First-principles data

[r²SCAN+rVV10] Cs3PbNp3S8 in No. 166: Np local moment = 3.20 Bohr magnetons
[r²SCAN (on a learned potential's structures, which DFT didn't relax again where its forces were small, with any size correction from that potential's own relaxations)] BaSr2V2O8 in No. 166 (remark: here with no correction for the supercell's size): activation barrier for interstitial hydrogen migration in three dimensions = 0.462 eV
[HSE03] IrGa in No. 194: computed bandgap energy = 0.00 eV
[r²SCAN] bismuth niobate (BiNbO4) in No. 13, (110) slab: specific surface energy = 0.56 J/m2
[r²SCAN+U] CuPd2PtO6 in No. 65: unscreened free-electron (Drude) plasma energy = 1.73 eV, lowest bare plasma energy over all polarisations = 0.69 eV, lowest volume plasmon energy E_p = 8.44 eV, solar-weighted absorptance of an optically thick sample = 57 %, daylight transmission at 10 nm thickness = 30 %, spectral width of the indefinite-permittivity range = 0.18 eV
[r²SCAN] Ti2Mn3Ge in No. 194, (11-20) slab: specific surface energy = 1.71 J/m2
[r²SCAN] La5In2Si in No. 55: formation energy from the elements = -0.56 eV/atom
[r²SCAN] Be2GeSiN4 in No. 82: static dielectric constant κ = 8.7
[r²SCAN+U] ZnNiFe4O8 in R3m, at 300 K: κ_L along a = 6.5 W m-1 K-1, κ_L along b = 6.5 W m-1 K-1, c-axis phonon thermal conductivity k_ph = 4.1 W m-1 K-1
[r²SCAN] AlV14N15 in No. 166: shear modulus G = 272.7 GPa, Young's modulus = 649 GPa
[r²SCAN with HSE06 band edges] Cu2MgSiS4 in Pmn21, F on S's site, site 2a at 0 0.36 0.89, in the growth that favours it most: defect formation energy with E_F halfway between the VBM and CBM = 2.35 eV
[WC] InAg4Sn in No. 12 (remark: doubtful: it includes the strain energy of another functional's geometry): formation energy from the elements = -0.01 eV/atom
[r²SCAN+U] HfVO4 in No. 12, T = 600 K: cubic anharmonic force as a percentage of the harmonic force at classical thermal displacements = 20, Γ_4ph as a percentage of Γ_total for heat-carrying phonons = 14, percentage of lattice thermal conductivity from wave-like tunnelling = 14
[r²SCAN+rVV10] C12H8Br2MnN4 in No. 58: electron band mass = 3.60 mₑ
[evGW0@r²SCAN] CuInSTe in I212121: computed bandgap energy = 0.42 eV
[r²SCAN] Ba3Si4Te in No. 62, (121) slab: specific surface energy = 0.40 J/m2